Calculated properties

non-crystalline Ge38As32S30
functional: r2SCAN+rVV10
remark: a learned potential made the glass
harmonic heat capacity (100 K): 0.245 J/(g K)
harmonic heat capacity (150 K): 0.310 J/(g K)
harmonic heat capacity (200 K): 0.345 J/(g K)
harmonic heat capacity (250 K): 0.365 J/(g K)
harmonic heat capacity (300 K): 0.377 J/(g K)
harmonic heat capacity (400 K): 0.390 J/(g K)

non-crystalline Si0.59Ba0.28Mg0.13O0.75N0.56
functional: r2SCAN+rVV10
remark: a learned potential made the glass
harmonic heat capacity (100 K): 0.198 J/(g K)
harmonic heat capacity (150 K): 0.292 J/(g K)
harmonic heat capacity (200 K): 0.369 J/(g K)
harmonic heat capacity (250 K): 0.433 J/(g K)
harmonic heat capacity (300 K): 0.485 J/(g K)
harmonic heat capacity (400 K): 0.561 J/(g K)

non-crystalline Se70As25S5
functional: r2SCAN+rVV10
remark: a learned potential made the glass
harmonic heat capacity (500 K): 0.323 J/(g K)
harmonic heat capacity (600 K): 0.325 J/(g K)

non-crystalline Se79Sb21
functional: r2SCAN+rVV10
harmonic heat capacity (500 K): 0.279 J/(g K)
harmonic heat capacity (600 K): 0.281 J/(g K)

non-crystalline S38Ge32Te18P12
functional: r2SCAN+rVV10
remark: a learned potential made the glass
harmonic heat capacity (100 K): 0.234 J/(g K)
harmonic heat capacity (150 K): 0.294 J/(g K)
harmonic heat capacity (200 K): 0.330 J/(g K)
harmonic heat capacity (250 K): 0.351 J/(g K)
harmonic heat capacity (300 K): 0.365 J/(g K)
harmonic heat capacity (400 K): 0.380 J/(g K)

non-crystalline SrO-doped SiO2 (7 mol% SrO)
functional: r2SCAN+rVV10
remark: a learned potential made the glass; the cells have voids
harmonic heat capacity (100 K): 0.256 J/(g K)
harmonic heat capacity (150 K): 0.396 J/(g K)
harmonic heat capacity (200 K): 0.513 J/(g K)
harmonic heat capacity (250 K): 0.612 J/(g K)
harmonic heat capacity (300 K): 0.696 J/(g K)
harmonic heat capacity (400 K): 0.824 J/(g K)

non-crystalline Hf0.77Al0.15Zr0.08O1.35N0.38
functional: r2SCAN+rVV10
remark: a learned potential made the glass
harmonic heat capacity (100 K): 0.118 J/(g K)
harmonic heat capacity (150 K): 0.177 J/(g K)
harmonic heat capacity (200 K): 0.224 J/(g K)
harmonic heat capacity (250 K): 0.261 J/(g K)
harmonic heat capacity (300 K): 0.288 J/(g K)
harmonic heat capacity (400 K): 0.323 J/(g K)

non-crystalline Ta2O5-TiO2 (33.3 mol% TiO2, balance Ta2O5)
functional: r2SCAN+rVV10
remark: a learned potential made the glass
harmonic heat capacity (500 K): 0.386 J/(g K)
harmonic heat capacity (600 K): 0.400 J/(g K)